Compound & Space group & System & Method & Remark & Result \\
\hline
GaCo$_3$Fe$_2$ & P$\bar{3}$m1, trigonal & - & r2SCAN & - & electrons per atom (filled shells, Fe 3d) 6.6; band centre from the Fermi level (filled shells, Fe 3d) -3.22 eV; electrons per atom (filled shells, Co 3d) 7.9; band centre from the Fermi level (filled shells, Co 3d) -2.30 eV; electrons per atom (filled shells, Ga 4s) 1.3; band centre from the Fermi level (filled shells, Ga 4s) -7.76 eV \\
Sr2ZnP2 & Cmc21 & at 300 K & r2SCAN+rVV10 & - & median speed (heat carriers along the worst direction) 2.0 km/s; median lifetime (heat carriers along the worst direction) 5.0 ps \\
KTaV2O8 & Pnma & - & HSE06 & - & theoretical band gap 4.3 eV \\
ZrTaHf$_2$S$_8$ & P3m1, trigonal & - & optB88-vdW & - & energy of formation -1.6 eV per atom \\
Sr2PuO5 & C2/c & - & r2SCAN+U & - & sizes of spin moments (with spin-orbit coupling, Pu) 1.80 μB \\
Au$_4$La$_3$Ca$_3$ & Amm2, orthorhombic & - & r2SCAN & - & colour CIELAB (L*) 84; colour CIELAB (a*) -3; colour CIELAB (b*) 8; colour CIELAB (C*) 9 \\
C$_9$H$_{10}$N$_2$S & P$\bar{1}$, triclinic & - & r2SCAN+rVV10 & - & field gradient Vzz (S) -20.6 ×10²¹ V/m²; field gradient's asymmetry (S) 0.75; quadrupole coupling size (S) 34.5 MHz; highest NQR line (S) 18.8 MHz \\
FeSi2 & Cmce & (100) surface, ending in Fe over 4 Si & r2SCAN & - & surface energy 2.7 J/m² \\
P42/mnm TaO2(100) on P-3m1 SrMg2Bi2(0001) & - & - & r2SCAN+rVV10 & - & shortest distance across 1.97 Å \\
Pb3Zn3WO6(PO4)2 & P321 & - & r2SCAN & without LO-TO splitting & top optical phonon 1068 cm⁻¹ \\
glassy Ge$_{14}$Sb$_{16}$Se$_{53}$Te$_{17}$ & - & - & r2SCAN+rVV10 & a learned potential made the glass & density 4.885 g/cm³; Young's modulus 17.299 GPa; mean coordination 2.503; mean bond length 2.547 Å; formation energy -0.134 eV/atom \\
Y2Pt3AuGe4 & P-4m2 & - & r2SCAN & - & theoretical band gap 0.0 eV \\
Y2Mg3Cu4 & C2/m & - & r2SCAN & - & interband ε2 (3 eV) 8.8; interband ε2 (5 eV) 5.1 \\
SrLiB$_9$O$_{15}$ & R3c, rhombohedral & - & r2SCAN & - & elastic constant (C11) 64.3 GPa; elastic constant (C12) 21.2 GPa; elastic constant (C13) 33.0 GPa; elastic constant (C33) 98.1 GPa; elastic constant (C44) 28.0 GPa; elastic constant (C14) 13.8 GPa \\
NiCoSc & Imma, orthorhombic & - & r2SCAN & - & quadrupole coupling size (Co) 30.4 MHz; highest NQR line (Co) 6.14 MHz; field gradient Vzz (Ni) -3.47 ×10²¹ V/m²; field gradient's asymmetry (Ni) 0.03; quadrupole coupling size (Ni) 13.6 MHz; highest NQR line (Ni) 6.79 MHz \\
CrGaTeO$_6$ & P4$_2$nm, tetragonal & - & HSE06 & - & theoretical least direct gap 3.73 eV; theoretical band gap with spin-orbit coupling 3.57 eV \\